Computed values

Co21Ge2B6 in Fm-3m, at 300 K by DFT-r2SCAN → cubic forces at classical thermal displacements percent of harmonic 17, four phonon percent of heat carrying phonons scattering 6, tunnelling percent of conductivity 7
Cu2CaBaSi2 in P-3m1 by DFT-r2SCAN → elastic constant (C11) 111 GPa, elastic constant (C12) 58.0 GPa, elastic constant (C13) 36.4 GPa, elastic constant (C33) 83.4 GPa, elastic constant (C44) 32.8 GPa, elastic constant (C14) 3.6 GPa